Q: What does r2SCAN meta-GGA give for LiV2Cl6 (space group Pnn2)?
A: The unit cell volume is 375.1 Å³ and the number of formula units Z is 2.

Task: estimate the r2SCAN meta-GGA result for TmNi2Si2 (space group I4/mmm).
Answer: unit-cell volume 144.1 Å³, number of formula units Z 2 and volume per atom 14.41 Å³

Q: What does DFT (PBE) give for LuPd2Zn3 (space group P6/mmm)?
A: The volume of the unit cell (6 atoms) is 102.4 Å³.

Q: What does HSE12 give for BaPt2Zn2 (space group I4/mmm)?
A: The volume of the unit cell (Z = 2) is 212.1 Å³ and the volume per atom is 21.21 Å³.

Task: estimate the DFT-LDA result for SnSi2CGe2 (space group P3m1).
Answer: volume of the unit cell (6 atoms) 104.7 Å³

Task: estimate the r2SCAN meta-GGA result for Ti5GeN4 (space group R-3m).
Answer: unit cell volume (hexagonal axes) 325.5 Å³, number of atoms in the cell 30 and volume per atom 10.85 Å³

Q: What does r2SCAN meta-GGA give for Pb4CdSe5 (space group Immm)?
A: The volume of the unit cell is 564.1 Å³, the number of atoms in the cell is 20 and the volume per atom is 28.21 Å³.

Q: What does PET-MAD-S 1.6 (machine-learned potential) give for NaBiF6 (space group P312)?
A: The volume of the conventional unit cell is 124.0 Å³ and the number of formula units Z is 1.

Task: estimate the PET-OMat-S+D3(BJ) (machine-learned potential) result for In3Ga3S3TeSe2 (space group P31m).
Answer: unit cell volume (Z = 1) 312.9 Å³

Task: estimate the r2SCAN meta-GGA result for W3Si5C8 (space group P3m1).
Answer: cell volume (16 atoms) 181.2 Å³

Task: estimate the MS2 result for cubic zinc monoselenide.
Answer: unit cell volume 180.7 Å³ and number of formula units Z 4

Q: What does DFT (PBE) give for FeNiGeSi (space group P21)?
A: The volume of the conventional unit cell (8 atoms) is 95.34 Å³.

Task: estimate the HISS result for BaPtAu4 (space group Cmmm).
Answer: cell volume 258.4 Å³ and number of atoms in the cell 12

Q: What does r2SCAN meta-GGA give for K2ZnF4 (space group Fd-3m)?
A: The cell volume (Z = 8) is 972.2 Å³.

Q: What does DFT (PBEsol) give for MoSn2 (space group Fddd)?
A: The unit cell volume (Z = 16) is 978.9 Å³ and the volume per atom is 20.39 Å³.

Task: estimate the r2SCAN meta-GGA result for InBi (space group P2/m).
Answer: unit cell volume 59.88 Å³, number of atoms in the cell 2 and volume per atom 29.94 Å³